Simulation summary

According to HSEsol, Sc4PtNi2Sn (R-3m) has a D(E) averaged from about 0.2 eV below to about 0.2 eV above EF of 0.493 states/eV per atom.